Q: What does r2SCAN+rVV10 give for GaUI6 [C2/m]?
A: The Vzz at the Ga nucleus is 2.98 ×10²¹ V/m², the Ga quadrupolar asymmetry parameter ηQ is 0.18, the abs(CQ) for Ga is 12.3 MHz and the position of the highest-frequency peak in the gallium NQR spectrum is 6.19 MHz.

Task: estimate the r2SCAN+rVV10 result for monoclinic C16H14CdN4O2Se2 [P21/c].
Answer: Vzz at the Cd nucleus 4.15 ×10²¹ V/m², Cd quadrupolar asymmetry parameter ηQ 0.86, Vzz at the O nucleus -18.5 ×10²¹ V/m², O quadrupolar asymmetry parameter ηQ 0.32, abs(CQ) for O 11.4 MHz and position of the highest-frequency peak in the oxygen NQR spectrum 3.37 MHz

Q: What does r2SCAN meta-GGA give for CaYPd4Sn2 [P-6m2]?
A: The Vzz at the Sn nucleus is 18.2 ×10²¹ V/m² and the Sn quadrupolar asymmetry parameter ηQ is 0.00.

Q: What does r2SCAN meta-GGA give for monoclinic Ti4AlSb (titanium aluminum antimonide) [C2/m]?
A: The Vzz at the Al nucleus is 3.01 ×10²¹ V/m², the Al quadrupolar asymmetry parameter ηQ is 0.02, the abs(CQ) for Al is 10.7 MHz, the position of the highest-frequency peak in the aluminum NQR spectrum is 3.20 MHz, the Vzz at the Sb nucleus is 10.9 ×10²¹ V/m² and the Sb quadrupolar asymmetry parameter ηQ is 0.57.